Computed values

1. Rb2Cu3PuF12 in P-1, No. 2: r2SCAN+U V_zz at the Rb nucleus -0.37 ×10²¹ V/m², EFG asymmetry parameter η at the Rb site 0.52, Rb quadrupolar coupling constant C_Q (absolute value) 1.20 MHz, highest Rb NQR frequency 0.625 MHz